Computed values

Crystal	Symmetry	experiment	Method	Remark	Formation enthalpy [eV/atom]
SnHg2ZnTe4	R3m	-	PET-MAD-S 1.6 (machine-learned potential)	-	-0.2
sulvanite-type copper tantalum selenide	-	-	r2SCAN	-	-0.6
Al8SbAs7	F-43m	-	r2SCANh	-	-0.6
In6N3PAs2	P31m	-	SG4	-	0.2
orthorhombic TiSr7N6	Pbcn	-	r2SCAN	-	-1.0
trigonal TaSnS3Se	P3m1	-	RPA@r2SCAN	-	-0.8
orthorhombic CuLaSrTeSe2	Cmcm	-	r2SCAN+rVV10	-	-1.7
LiAuP2	Cc	-	PBEsol	-	-0.4
monoclinic Al4Au2Hf3	C2/m	-	r2SCAN	-	-0.5
orthorhombic Be2Mg3Se2Te3	Imm2	-	optPBE-vdW	-	-0.8
monoclinic ScMgCuSe3	P21/m	-	r2SCAN	-	-1.3
LuNi2B2C	I4/mmm	-	rVV10	-	-0.5
antimonselite (diantimony triselenide)	-	formation enthalpy = -127.6 kJ/mol (orthorhombic, 298 K)	PBE0	-	-0.3
lacunar spinel Nb4GaS8	-	-	MS2	-	-1.1
PbBi2S4	Pnma	-	LAK	it relaxed far from the starting structure	-0.5
tetragonal MnCa4Ge	P4/nmm	-	r2SCAN	-	-0.3
K2WBr4Cl2	C2/m	-	r2SCAN+U+rVV10	-	-1.4
cubic CdSr3S4	Pm-3m	-	SevenNet-l3i5+D3(BJ) (machine-learned potential)	-	-1.9
orthorhombic CeCa2O4	Pbam	-	r2SCAN	-	-3.4
tetragonal Ru5Hf2B2As	P4/mbm	-	r2SCAN	-	-0.7
orthorhombic Cu2Y2Ge3	Cmcm	-	r2SCAN	-	-0.7
tetragonal Pd3Pt2	I4/mmm	-	HSE06	-	0.0
orthorhombic ZnMgCsF6	Imma	-	r2SCAN	-	-2.9
monoclinic In3TlNa2I6	C2/m	-	r2SCAN+rVV10	-	-0.8